Computed values

CoO₇P₂Zn [#14], evaluated at temperature T = 300 K
functional: r2SCAN+U
cubic forces at classical thermal displacements percent of harmonic: 13
four phonon percent of heat carrying phonons scattering: 10
tunnelling percent of conductivity: 18

EuB2O4 [Pbcn], at 300 K
functional: r2SCAN
cubic forces at classical thermal displacements percent of harmonic: 14

scheelite-type sodium perrhenate, evaluated at temperature T = 300 K
functional: r2SCAN
cubic forces at classical thermal displacements percent of harmonic: 14
four phonon percent of heat carrying phonons scattering: 21

WO3 [P21/c], at 600 K
functional: r2SCAN
cubic forces at classical thermal displacements percent of harmonic: 19
four phonon percent of heat carrying phonons scattering: 13
tunnelling percent of conductivity: 18

barium hexafluoroantimonate [#2], evaluated at temperature T = 300 K
functional: r2SCAN+rVV10
cubic forces at classical thermal displacements percent of harmonic: 17
four phonon percent of heat carrying phonons scattering: 16
tunnelling percent of conductivity: 20

rock-salt tantalum carbide [#225], evaluated at temperature T = 300 K
functional: r2SCAN
cubic forces at classical thermal displacements percent of harmonic: 12
four phonon percent of heat carrying phonons scattering: 58
tunnelling percent of conductivity: 0.00

Ag₂MnNiO₄ [#10], evaluated at temperature T = 600 K
functional: r2SCAN+U
cubic forces at classical thermal displacements percent of harmonic: 23
four phonon percent of heat carrying phonons scattering: 22
tunnelling percent of conductivity: 3

Al₂B₂O₇Sr [#167], evaluated at temperature T = 300 K
functional: r2SCAN
cubic forces at classical thermal displacements percent of harmonic: 14